DFT results

formula	space group	theory	remark	result
MnNiPdPt	Pmmm	DFT (PBEsol)	-	net moment 4.62 μB per formula unit
AsO4V	Pnma	r²SCAN+U	-	magnetic moment per formula unit 0.00 μB
LiRhSbZn	F-43m	DFT (r2SCAN)	-	total spin moment per formula unit 0.00 μB
LiP3	P3_112	r²SCAN+rVV10	-	net moment 0.00 μB per formula unit
epsilon-FeHO2	-	DFT-LDA	other calculations of this phase find no net moment	magnetic moment 3.17 μB per formula unit
F4MnNa2	P4_122	DFT (r2SCAN)	the magnetic order is undecided	net magnetic moment 5.00 μB per formula unit
hafnium tritelluride	P2_1/m	r²SCAN+D4	-	total spin moment 0.00 μB per formula unit
Na5PuS5	C2/m	DFT (r2SCAN)	-	magnetic moment 0.00 μB per formula unit
CaNi2O4	Cmcm	DFT (PBE)	-	total spin moment 1.82 μB per formula unit
Fe3CoAl4	P4/mmm	DFT (r2SCAN)	-	magnetic moment per formula unit 0.00 μB
As3Ba2O2Sr4	I4/mmm	r²SCAN+rVV10	-	magnetic moment 0.00 μB/formula unit
BaLaMoO6V	F-43m	DFT (r2SCAN)	-	net magnetic moment per formula unit 0.00 μB
Nb3V3O8	P-1	r²SCAN+U	-	magnetic moment per formula unit 0.00 μB
As2OS2	P2_1/c	HSE06+D3	-	total magnetic moment 0.00 μB per formula unit
B2GeNp	R-3m	PBEsol+SOC	another spin order may be lower	net magnetic moment per formula unit 3.01 μB
CrV(P2O7)2	P1	r²SCAN+U	the magnetic order is undecided	magnetic moment 3.0 μB per formula unit
As2Ge3Se6	R-3m	vdW-DF-cx	-	magnetic moment per formula unit 0.00 μB
GeTe4Ti	Cmc2_1	r²SCAN+rVV10	-	total magnetic moment per formula unit 0.00 μB
BaFeLaO4	I4mm	MGGAC	other calculations of this phase find no net moment	magnetic moment 4.83 μB/formula unit
Ni2Si4TiV	P4/mmm	DFT (r2SCAN)	another spin order may be lower	total spin moment 1.12 μB/formula unit
CdCoIrSi	P4mm	DFT-LDA	-	magnetic moment 0.00 μB per formula unit
F6HN	I-4m2	r²SCAN+D3	-	net moment 0.00 μB per formula unit
CrLaOSe2	C2/m	r²SCAN+rVV10	other calculations of this phase find no net moment	net moment 3.02 μB per formula unit
chalcopyrite CdGeP2	I-42d	DFT (r2SCAN)	-	total spin moment per formula unit 0.00 μB
Li3O3Rh	P-31c	DFT (r2SCAN)	-	magnetic moment 0.00 μB per formula unit
HgIn6K2	P-3m1	DFT (r2SCAN)	-	magnetic moment per formula unit 0.00 μB
La2MnO6Sr	P2_1/c	r²SCAN+U	the magnetic order is undecided	total magnetic moment per formula unit 3.0 μB
CdI2-type cobaltous bromide	-	rVV10	other calculations of this phase find no net moment	net moment 3.0 μB per formula unit
CaF6Ge	P-31c	DFT (r2SCAN)	-	magnetic moment 0.00 μB per formula unit
LiPd2Ni9	P-3m1	DFT (r2SCAN)	another spin order may be lower	net moment per formula unit 6.82 μB
MoMnGe	Pnma	DFT (PBEsol)	-	net magnetic moment per formula unit 0.00 μB
gamma-Ba4O9Ta2	P6_3/m	DFT (r2SCAN)	-	magnetic moment 0.00 μB/formula unit